Simulation summary

r2SCAN meta-GGA gives Y5Au2Bi in I4/mcm a convex hull distance ΔE_hull of 7 meV atom⁻¹, a cohesive energy Ec of 4.52 eV/atom, a N(EF) of 0.87 per eV per atom, a band value of the electronic specific heat coefficient of 16.32 mJ/(mol K²), a mass density of 8.00 g/cc and a spin-orbit-corrected formation energy per atom of -0.824 eV/atom. PBEsol+DMFT predicts that Ni3Ge in Imma (using the Pt3Ge cell parameters) (remark: doubtful: the result may have an error that comes from the set-up or the analysis) has a linear specific heat coefficient γ of 6.688 mJ/(mol K²).